First-principles data

Ni2 Sn1 Te3 (P-3m1) was studied in r2SCAN+rVV10, where its d_NN(Ni–Te) equals 2.52 Å and its d_NN(Ni–Sn) equals 2.65 Å.
Within r2SCAN meta-GGA, Co2 Ge2 Sc1 Zn1 (P-3m1) is found to have a d_NN(Co–Ge) of 2.38 Å, a d_NN(Co–Zn) of 2.47 Å and a d_NN(Sc–Ge) of 2.81 Å.
Within r2SCAN meta-GGA, Cu1 Ni2 (P-3m1) is found to have a NN Ni–Ni separation of 2.44 Å and a NN Cu–Cu separation of 2.47 Å.
Within r2SCAN meta-GGA, Cd1 Co3 N1 (Pm-3m) is found to have a d_NN(Co–N) of 1.91 Å and a d_NN(Co–Cd) of 2.70 Å.